GdSi2 (P6/mmm), 155Gd Mössbauer spectrum by r2SCAN -> isomer shift δ at the Gd site referred to a source embedded in SmPd3 0.67 mm/s, Gd quadrupole coupling constant -1.48 mm/s, V_zz(Gd) -3.35 ×10²¹ V/m², (V_xx − V_yy)/V_zz at the Gd site 0.00